## Cr2Cu5O10 [No. 2]
r2SCAN+U results
nearest neighbours (Cr–O): 1.63 Å
nearest neighbours (Cu–O): 1.89 Å

## CoH6Nd [No. 166]
DFT (r2SCAN) results
nearest neighbours (Co–H): 1.51 Å
nearest neighbours (Nd–H): 2.46 Å